{"formula": "wurtzite AlSb", "xc": "r²SCAN+D4", "unit cell volume [Å³]": 117.0, "number of formula units Z": 2}
{"formula": "F5GeIn", "sg": "C2/c, monoclinic", "xc": "DFT-PBEsol", "remark": "doubtful: it relaxed to a cell whose proportions differ from the given one's by over 8%", "unit cell volume [Å³]": 454.4, "number of formula units Z": 4, "volume per atom [Å³]": 16.23}